Computed values

formula & symmetry & theory & remark & result \\
\hline
Eu(OH)$_{2}$·H$_{2}$O & Pmc2$_{1}$, No. 26 & r2SCAN & the magnetic order is undecided & largest site-resolved magnetic moment 6.78 μ_B; magnetic polarization J 1.10 T; absolute DOS spin polarization at E$_{F}$ 90 %; min(E$_{non}$-FM) − E$_{FM}$ 1 meV per magnetic atom \\
ordered MnSe$_{0.5}$S$_{0.5}$ & P4/nmm, No. 129 & r2SCAN & - & largest site-resolved magnetic moment 4.08 μ_B; magnetic polarization J 0.00 T; min(E$_{non}$-FM) − E$_{FM}$ -363 meV per magnetic atom \\
B$_{4}$Fe$_{3}$Ni$_{2}$ & Immm, No. 71 & r2SCAN & - & largest site-resolved magnetic moment 2.47 μ_B; magnetic polarization J 0.00 T; absolute DOS spin polarization at E$_{F}$ 0.0 %; min(E$_{non}$-FM) − E$_{FM}$ -18 meV per magnetic atom \\
Mn4TaS8 & R-3m & PBEsol & - & largest site-resolved magnetic moment 3.94 μ_B; magnetic polarization J 0.05 T; absolute DOS spin polarization at E$_{F}$ 96 % \\